[DFT-LDA] cubic perovskite strontium hafnium oxide: conventional cell volume = 67.02 Å³, number of atoms in the cell = 5, volume per atom = 13.40 Å³
[BEEF-vdW] FeSi-type chromium monosilicide: conventional cell volume = 96.36 Å³, number of formula units Z = 4